DFT results

Formula  Space group  Theory  Result
MgZn3STe3  Pm  TPSSh  unit-cell volume 217.9 Å³; number of formula units Z 1
Zn4AlGaO7  P6_3/mmc  DFT (PBEsol)  cell volume V (26 atoms) 286.4 Å³
Sc8ZrN6  R-3  HSE12s  volume of the unit cell (hexagonal axes) 632.6 Å³; number of atoms in the cell 45; volume per atom 14.06 Å³
Fe3PdP  Pm-3m  DFT (r2SCAN)  cell volume V (5 atoms) 74.54 Å³
AuInSn  F-43m  DFT (r2SCAN)  unit cell volume 292.5 Å³; number of atoms in the cell 12; volume per atom 24.37 Å³
VCr3Pt12  Im-3m  DFT (PBEsol)  cell volume (32 atoms) 461.0 Å³; volume per atom 14.41 Å³
SrTb2S4  Pnma  r2SCAN+rVV10  volume of the unit cell (28 atoms) 683.2 Å³; volume per atom 24.40 Å³
alpha-P3N5  C2/c  DFT (r2SCAN)  volume of the conventional unit cell 394.2 Å³; number of atoms in the cell 32